DFT results

NiPt3 (P4/nmm) was studied in EAM (force field), where its volume of the conventional unit cell (Z = 2) equals 110.6 Å³.

Within r²SCAN+D3(BJ), IrSF (P3m1) is found to have a unit-cell volume (Z = 1) of 45.96 Å³.

Within DFT-r2SCAN, HoRu2SiC (Cmcm) is found to have a conventional cell volume (20 atoms) of 296.0 Å³.

Ca2LaInCu2Se6 (Pm) was studied in DFT-r2SCAN, where its volume of the unit cell equals 296.1 Å³, its number of formula units Z equals 1 and its volume per atom equals 24.67 Å³.

ScTaO4 (scandium tantalum oxide) (Pnc2) was studied in DFT-PBEsol, where its unit-cell volume (12 atoms) equals 139.2 Å³.

SrNiZr2N4 (strontium nickel zirconium nitride) (Cmcm) was studied in DFT-r2SCAN, where its conventional cell volume (32 atoms) equals 415.0 Å³ and its volume per atom equals 12.97 Å³.

YbPdZn (Pnma) was studied in DFT-r2SCAN, where its volume of the unit cell (Z = 4) equals 231.0 Å³.

Within DFT-PBEsol, PbGeSSe (R3m) is found to have a volume of the unit cell (hexagonal axes) of 282.4 Å³ and a number of atoms in the cell of 12.

Ag8Al intermetallic (I4/mmm) was studied in r²SCAN-L, where its conventional cell volume (18 atoms) equals 312.9 Å³.

trigonal Se (P3121) was studied in rev-vdW-DF2, where its cell volume V equals 75.66 Å³, its number of atoms in the cell equals 3 and its volume per atom equals 25.22 Å³.

HfRuCoAl intermetallic (F-43m) was studied in DFT-PBEsol, where its unit cell volume (16 atoms) equals 224.6 Å³.

CoZr4S8 (cobalt zirconium sulfide) (Pm) was studied in DFT-r2SCAN, where its unit-cell volume (26 atoms) equals 553.8 Å³.

Within DFT-r2SCAN, HgTeS3 (P21) is found to have a cell volume V of 273.5 Å³ and a number of atoms in the cell of 10.

LaRhGe3 (lanthanum rhodium germanide) (I4mm) was studied in DFT-r2SCAN, where its volume of the unit cell equals 198.4 Å³, its number of formula units Z equals 2 and its volume per atom equals 19.84 Å³.

BiGeTe3 (R-3) was studied in r²SCAN+D4, where its cell volume (hexagonal axes, 30 atoms) equals 1033 Å³.

Within DFT-PBEsol, RuPd intermetallic (P-3m1) is found to have a conventional cell volume of 55.89 Å³ and a number of atoms in the cell of 4.

Within DFT-PBE, HfZrS4 (hafnium zirconium sulfide) (Cmmm) is found to have a unit-cell volume of 277.8 Å³ and a number of atoms in the cell of 12.

CuAu5Sn4 (I4) was studied in DFT-PBEsol, where its cell volume V equals 404.6 Å³ and its number of atoms in the cell equals 20.

Within DFT-r2SCAN, Al2NP (P3m1) is found to have a volume of the unit cell (4 atoms) of 59.76 Å³ and a volume per atom of 14.94 Å³.

Within MACE-MPA-0 (machine-learned potential), Si3C (R3m) is found to have a unit cell volume (hexagonal axes) of 176.1 Å³ and a number of atoms in the cell of 12.

Within SevenNet-l3i5 (machine-learned potential), cubic BaZrO3 (Pm-3m) is found to have a unit-cell volume of 77.06 Å³ and a number of formula units Z of 1.

LiNbO3 (R3m) was studied in DFT-PBE, where its volume of the conventional unit cell (hexagonal axes) equals 190.7 Å³ and its number of atoms in the cell equals 15.

Within Stillinger-Weber (force field), CdHgSe2 (cadmium mercury selenide) (P-4m2) is found to have a unit cell volume of 223.3 Å³ and a number of formula units Z of 2.

Within r²SCAN+rVV10, Ba3W2O9 (R-3c) is found to have a unit cell volume (hexagonal axes) of 1226 Å³, a number of formula units Z of 6 and a volume per atom of 14.59 Å³.